First-principles data

1. wolframite-type nickel(II) molybdate in P2/c: hybrid DFT (HSE06) total moment μ_tot 0.00 μB per formula unit
2. tetragonal Hg3CdS4 in I-42m: r2SCANh total moment μ_tot 0.00 μB per formula unit
3. tetragonal K4Pd2GeSi9S24 in P4/n: DFT (r2SCAN) total moment μ_tot 0.00 μB per formula unit
4. orthorhombic TiTcB2 in Pnma: DFT (r2SCAN) total moment μ_tot 0.00 μB per formula unit
5. orthorhombic Fe7Ni5 in Pmm2: HSE12s (remark: another spin order may be lower) total moment μ_tot 26.52 μB per formula unit
6. trigonal Ru3BeO in P3m1: DFT (r2SCAN) total moment μ_tot 0.00 μB per formula unit
7. trigonal KNa5Ra3Ba6Hg3As6S6 in P31m: DFT (r2SCAN) total moment μ_tot 0.00 μB per formula unit
8. triclinic Co2VO5 in P-1: DFT (PBE) total moment μ_tot 1.00 μB per formula unit
9. skutterudite Sn3Ir2Te3 in R-3: r2SCAN+rVV10 total moment μ_tot 0.00 μB per formula unit
10. trirutile nickel tantalate: PBE+U (remark: other calculations of this phase find no net moment) total moment μ_tot 2.00 μB per formula unit
11. orthorhombic NbOCl3 (niobium oxide trichloride) in Pna21: DFT (r2SCAN) total moment μ_tot 0.00 μB per formula unit
12. Ba2HgWO6 in I4/m: DFT (r2SCAN) total moment μ_tot 0.00 μB per formula unit
13. datolite-type GdGeBO5: DFT (r2SCAN) (remark: the magnetic order is undecided) total moment μ_tot 0.00 μB per formula unit
14. monoclinic ScGe3As5 in C2/m: r2SCAN+rVV10 total moment μ_tot 0.00 μB per formula unit
15. TbY2AuZn2 in P-3m1: HSE12 (remark: another spin order may be lower) total moment μ_tot 6.41 μB per formula unit
16. monoclinic Mg2SnS4 in P2/m: r2SCAN+rVV10 total moment μ_tot 0.00 μB per formula unit